TiAs2O7 (space group C2/c), Ho on Ti's site, in the growth that favours it most
functional: r2SCAN with HSE06 band edges
remark: further charges may be stable
formation energy in the 0 charge state with the Fermi level at the valence band maximum: 3.40 eV
formation energy in the -1 charge state with the Fermi level at the valence band maximum: 4.57 eV

Tb₃NiSi₂ (space group Pnma, #62), (001)-oriented surface, Tb-terminated, with Si beneath
functional: DFT-r2SCAN
outward shift δz of outer Tb atoms with respect to mid-slab: -0.11 angstrom

Ti₃Al₅ (space group Fmm2, #42)
functional: DFT-PBEsol
heat of formation: -0.22 eV/atom

C24H12B2N4S4 (space group P-1), at 0.5 GPa
functional: HSE06+D3(BJ)
remark: without LO-TO splitting
highest Γ-point phonon frequency: 3243 cm⁻¹

PtPdFe3 (space group I4mm)
functional: DFT-PBEsol
atomic volume: 12.8 Å3/atom

lithium iron(III) phosphate (space group R3̄, #148)
functional: r2SCAN+U
elastic stiffness C11: 182 GPa
elastic stiffness C12: 69.5 GPa
elastic stiffness C13: 69.2 GPa
elastic stiffness C33: 133 GPa
elastic stiffness C44: 57.6 GPa
elastic stiffness C14: -5.7 GPa

Ba₂PtZn₆Al (space group R3̄m, #166)
functional: DFT-r2SCAN
ħω_p: 2.87 eV
Fermi velocity vF (rms): 4.26 ×10⁵ m/s
interconnect figure of merit ρλ: 26.9 ×10⁻¹⁶ Ω m²
minimum plasma frequency: 2.84 eV
highest plasma frequency ωp in any direction: 2.92 eV
ρλ product along the best axis: 26.8 ×10⁻¹⁶ Ω m²

Sr₄CaMg (space group P4/mmm, #123)
functional: DFT-r2SCAN
bulk elastic modulus: 15 GPa

h-boron nitride (space group P6₃/mmc, #194), complex of a B-on-N antisite defect and a Be-on-B substitution (B_N–Be_B)
functional: DFT-HSE06
remark: B_N–Be_B(+3) may not be converged; shallow levels aren't counted
highest stable charge state: 3 e

Fe₂Co₃Ni₂ (space group C2/m, #12)
functional: DFT-r2SCAN
Fe local moment: 2.99 μB
Ni local moment: 0.77 μB

Sc₂Fe₂Ga (space group Immm, #71)
functional: r2SCAN + spin-orbit coupling
m_orb(Sc) for M ∥ c: -0.004 μB
orbital contribution to the Sc magnetic moment with spins oriented along the a axis: -0.002 μB

BeCdZn₂S₄ (space group R3m, #160)
functional: DFT-PBEsol
lowest zone-center optical phonon frequency (negative if imaginary): 42.04 cm⁻¹
relative permittivity εr (electronic contribution, averaged over directions): 6.019
direction-averaged n(0): 2.453
extraordinary minus ordinary refractive index: 0.054

CsNaTcO₄ (space group I4̄, #82)
functional: DFT-HSE06
magnitude of the largest Tc magnetic moment within atomic spheres: 0.41 μB

P6̄m2 LiPd(101̄0) covered by I4̄3d Y₂C₃(100)
functional: r2SCAN+rVV10
shortest interfacial contact distance: 2.15 angstrom

Sb₂Se (space group C2/m, #12)
functional: r2SCAN+rVV10
interband contribution to ε2 at 0.5 eV: 50
interband contribution to ε2 at 0.75 eV: 38
interband contribution to ε2 at 1 eV: 23
interband contribution to ε2 at 1.25 eV: 20
interband contribution to ε2 at 1.5 eV: 21
interband contribution to ε2 at 2 eV: 17

LaCu₂Zn₁₀ (space group Fmmm, #69)
functional: DFT-r2SCAN
calculated energy band gap: 0.00 eV